Calculated properties

1. Mn2PtGe in #123, -1.2% axial strain in the [100] direction: PBEsol lowest zone-center optical phonon frequency (negative if imaginary) 132.0 cm⁻¹
2. rhombohedral bismuth in #166, (11-20) biaxial strain, ε = -1.6%: HSE06 lowest zone-center optical phonon frequency (negative if imaginary) 89.37 cm⁻¹
3. LiRhS2 in #166: PET-MAD-S 1.6 (machine-learned potential) lowest zone-center optical phonon frequency (negative if imaginary) 154.2 cm⁻¹
4. Pd3PtIn4 in #6: PET-MAD-S 1.6 (machine-learned potential) lowest zone-center optical phonon frequency (negative if imaginary) 67.07 cm⁻¹